| Compound | Space group | Theory | Remark | Result |
|---|---|---|---|---|
| Gd3Lu4ScH8O8 | P1 | r2SCAN | - | unit-cell volume 317.5 Å³; number of formula units Z 1; volume per atom 13.23 Å³ |
| Ge | I4/mmm | PET-MAD-S 1.6 (machine-learned potential) | doubtful: it relaxed to a cell whose proportions differ from the given one's by over 8% | unit cell volume 37.91 Å³; number of atoms in the cell 2 |
| ZnSnSiO5 | P-1 | r2SCAN+rVV10 | - | unit cell volume (80 atoms) 982.4 Å³; volume per atom 12.28 Å³ |
| Cu2InAlS4 (copper indium aluminum sulfide) | P-3m1 | r2SCAN+D3(BJ) | - | volume of the conventional unit cell 161.8 Å³; number of formula units Z 1; volume per atom 20.22 Å³ |
| C13H18O3 | P21 | r2SCAN+rVV10 | - | unit cell volume (Z = 2) 552.8 Å³; volume per atom 8.130 Å³ |
| VWC2 (vanadium tungsten carbide) | R-3m | PET-MAD-S 1.6 (machine-learned potential) | - | unit cell volume (hexagonal axes) 116.6 Å³; number of atoms in the cell 12 |
| Pt4Se6TeS | Cm | rev-vdW-DF2 | - | volume of the conventional unit cell 501.0 Å³; number of formula units Z 2; volume per atom 20.87 Å³ |
| NiPtPd4Au2 intermetallic | I4/mmm | EAM (force field) | - | unit cell volume 237.7 Å³; number of atoms in the cell 16 |
| Na2Sb2SeS3 | R-3m | PBEsol | - | unit-cell volume (hexagonal axes) 1111 Å³; number of formula units Z 6 |
| Ba2Rh | Fm-3m | HSE06 | - | unit-cell volume 428.5 Å³; number of formula units Z 4 |
| ε-TaN | P-62m | r2SCAN+SOC | - | unit cell volume 68.07 Å³; number of formula units Z 3; volume per atom 11.35 Å³ |
| LaZrBi intermetallic | P4/nmm | PBEsol | - | cell volume 170.2 Å³; number of atoms in the cell 6 |
| CdB2C8N8 | P-3m1 | PET-MAD-S 1.6+D3(BJ) (machine-learned potential) | - | volume of the unit cell 311.6 Å³; number of atoms in the cell 19 |
| CdHgZn4S6 (cadmium mercury zinc sulfide) | P3m1 | PET-OMat-S (machine-learned potential) | - | cell volume V (Z = 1) 266.7 Å³ |
| ScCoSn | Fmmm | PBEsol | - | cell volume 413.4 Å³; number of atoms in the cell 24 |
| ordered Cs0.8K0.2H | R-3m | LDA | - | unit cell volume (hexagonal axes, 30 atoms) 836.7 Å³ |